AgAsBa (No. 109) was studied in r2SCAN+rVV10, where its average QTAIM atomic volume of Ba equals 27.2 Å³, its average QTAIM atomic volume of Ag equals 24.5 Å³ and its average QTAIM atomic volume of As equals 30.4 Å³.
CaMnOS (No. 62) was studied in r2SCAN, where its average QTAIM atomic volume of Ca equals 12.9 Å³, its average QTAIM atomic volume of Mn equals 13.1 Å³, its average QTAIM atomic volume of O equals 16.2 Å³ and its average QTAIM atomic volume of S equals 30.2 Å³.
Within r2SCAN, CsRbMgPb (Ama2) is found to have an average QTAIM atomic volume of Cs of 46.0 Å³, an average QTAIM atomic volume of Rb of 36.9 Å³, an average QTAIM atomic volume of Mg of 23.2 Å³ and an average QTAIM atomic volume of Pb of 81.1 Å³.
ScTiCo (P-62m) was studied in r2SCAN, where its average QTAIM atomic volume of Sc equals 11.7 Å³, its average QTAIM atomic volume of Ti equals 12.9 Å³ and its average QTAIM atomic volume of Co equals 24.6 Å³.
Within r2SCAN, F4ORbV (No. 14) is found to have an average QTAIM atomic volume of Rb of 25.7 Å³, an average QTAIM atomic volume of V of 6.3 Å³, an average QTAIM atomic volume of O of 17.8 Å³ and an average QTAIM atomic volume of F of 14.7 Å³.
BiCdO2Cl (P21/m) was studied in r2SCAN+rVV10, where its average QTAIM atomic volume of Bi equals 21.6 Å³, its average QTAIM atomic volume of Cd equals 15.5 Å³, its average QTAIM atomic volume of O equals 13.6 Å³ and its average QTAIM atomic volume of Cl equals 28.4 Å³.
Within r2SCAN, AuNiSn2 (No. 59) is found to have an average QTAIM atomic volume of Ni of 13.8 Å³, an average QTAIM atomic volume of Au of 25.0 Å³ and an average QTAIM atomic volume of Sn of 20.7 Å³.
Within r2SCAN, Ni2Sn4Sr3 (No. 12) is found to have an average QTAIM atomic volume of Sr of 20.5 Å³, an average QTAIM atomic volume of Ni of 19.6 Å³ and an average QTAIM atomic volume of Sn of 34.4 Å³.
KCON5 (P21/c) was studied in r2SCAN, where its average QTAIM atomic volume of K equals 21.5 Å³, its average QTAIM atomic volume of C equals 5.2 Å³, its average QTAIM atomic volume of O equals 17.5 Å³ and its average QTAIM atomic volume of N equals 12.2 Å³.
Within r2SCAN, Co2GaIn2Sc5 (No. 127) is found to have an average QTAIM atomic volume of Sc of 12.3 Å³, an average QTAIM atomic volume of Co of 21.7 Å³, an average QTAIM atomic volume of In of 29.9 Å³ and an average QTAIM atomic volume of Ga of 29.9 Å³.
Within r2SCAN+rVV10, CeCsSe4Si (No. 19) is found to have an average QTAIM atomic volume of Cs of 39.2 Å³, an average QTAIM atomic volume of Ce of 21.3 Å³, an average QTAIM atomic volume of Si of 7.8 Å³ and an average QTAIM atomic volume of Se of 37.0 Å³.
Within r2SCAN, CuGaNi2 (No. 59) is found to have an average QTAIM atomic volume of Ni of 11.4 Å³, an average QTAIM atomic volume of Cu of 10.9 Å³ and an average QTAIM atomic volume of Ga of 11.5 Å³.
Within r2SCAN, Sc4CoGa12 (Im-3m) is found to have an average QTAIM atomic volume of Sc of 11.5 Å³, an average QTAIM atomic volume of Co of 14.2 Å³ and an average QTAIM atomic volume of Ga of 18.3 Å³.
C12H18N4O6U (No. 2) was studied in r2SCAN+rVV10, where its average QTAIM atomic volume of N equals 12.0 Å³, its average QTAIM atomic volume of H equals 6.2 Å³, its average QTAIM atomic volume of U equals 14.7 Å³, its average QTAIM atomic volume of C equals 9.5 Å³ and its average QTAIM atomic volume of O equals 16.4 Å³.
IrSiTi (No. 62) was studied in r2SCAN, where its average QTAIM atomic volume of Ti equals 9.8 Å³, its average QTAIM atomic volume of Ir equals 22.0 Å³ and its average QTAIM atomic volume of Si equals 11.5 Å³.
MnNiIrGa (I-4m2) was studied in r2SCAN, where its average QTAIM atomic volume of Mn equals 9.9 Å³, its average QTAIM atomic volume of Ni equals 11.7 Å³, its average QTAIM atomic volume of Ir equals 19.2 Å³ and its average QTAIM atomic volume of Ga equals 11.2 Å³.